TaRbN2 [R-3m] / DFT-PBE / unit cell volume (hexagonal axes, Z = 3): 177.5 Å³
GaInO3 [Pcca] / DFT-PBEsol / unit cell volume: 243.3 Å³ / number of formula units Z: 4 / volume per atom: 12.17 Å³
Ga2MnBa4S6F4 [Cmce] / DFT-r2SCAN / unit cell volume (Z = 4): 1484 Å³ / volume per atom: 21.83 Å³
V4Si [P42/m] / DFT-r2SCAN / unit cell volume (Z = 8): 515.2 Å³
VTiTlO6 [P42nm] / DFT-r2SCAN / unit cell volume: 203.2 Å³ / number of atoms in the cell: 18 / volume per atom: 11.29 Å³
Li2SeI6 [R-3] / rVV10 / unit cell volume (hexagonal axes, Z = 3): 895.8 Å³
CuSrGe [P63/mmc] / r2SCAN+D3(BJ)-ATM / unit cell volume: 138.3 Å³ / number of formula units Z: 2 / volume per atom: 23.05 Å³
Pt2MnLi [P4/mmm] / DFT-r2SCAN / unit cell volume: 55.92 Å³ / number of atoms in the cell: 4
ZnSn3O4 [P4mm] / r2SCAN+rVV10 / unit cell volume: 136.3 Å³ / number of formula units Z: 1
Nb2PtSi2 [Immm] / MS-PBEl / unit cell volume: 152.1 Å³ / number of formula units Z: 2 / volume per atom: 15.21 Å³
Sc2PbTe4 [C2/m] / r2SCAN+rVV10 / unit cell volume (14 atoms): 456.8 Å³ / volume per atom: 32.63 Å³
PbCl2F [I4/mmm] / AM05 / unit cell volume (Z = 4): 531.5 Å³
CdPb4Te2S3 [Immm] / MACE-MPA-0 (machine-learned potential) / unit cell volume (Z = 2): 592.2 Å³
ordered Sn0.5Si0.5O2 [F-43m] / DFT-PBEsol / unit cell volume: 537.7 Å³ / number of atoms in the cell: 24 / volume per atom: 22.40 Å³
TiRhPt [Imm2] / r2SCAN+SOC / unit cell volume: 89.16 Å³ / number of formula units Z: 2
MgZnPt2O6 [R3] / MACE-MPA-0 (machine-learned potential) / unit cell volume (hexagonal axes): 327.9 Å³ / number of atoms in the cell: 30
ZnNi2Sc3 [P4/mmm] / PET-OMat-S (machine-learned potential) / unit cell volume: 100.7 Å³ / number of formula units Z: 1 / volume per atom: 16.78 Å³
AgNa5Li2O4 [C2/m] / MACE-MPA-0 (machine-learned potential) / unit cell volume: 357.7 Å³ / number of atoms in the cell: 24 / volume per atom: 14.91 Å³
MgTiO3 [R3m] / MACE-MPA-0 (machine-learned potential) / unit cell volume (hexagonal axes): 182.1 Å³ / number of atoms in the cell: 15 / volume per atom: 12.14 Å³
LiNbO3-type TiZnO3 [R3c] / PET-OMAD-S+D3(BJ) (machine-learned potential) / unit cell volume (hexagonal axes, Z = 6): 300.0 Å³
ZrSi5N8 [R-3m] / MACE-MPA-0 (machine-learned potential) / unit cell volume (hexagonal axes, Z = 3): 395.8 Å³ / volume per atom: 9.424 Å³
CuNiLa2Ge2 [P-6m2] / SevenNet-l3i5 (machine-learned potential) / unit cell volume (6 atoms): 130.1 Å³ / volume per atom: 21.68 Å³
AgKSe [P63/mmc] / r2SCAN+rVV10 / unit cell volume (Z = 2): 158.6 Å³
Ti9N [P-31m] / DFT-r2SCAN / unit cell volume (20 atoms): 318.4 Å³